Calculated properties

## CNAS (Ca3Al3NbSi2O14)
r²SCAN results
average sound velocity v_m: 4.23 km/s
longitudinal sound velocity along the fastest direction: 8.29 km/s
slowest speed of sound in any crystal direction: 3.55 km/s
polycrystalline specific acoustic impedance ρv_L: 25.1 MRayl
κ_min (Cahill, 300 K): 1.26 W/mK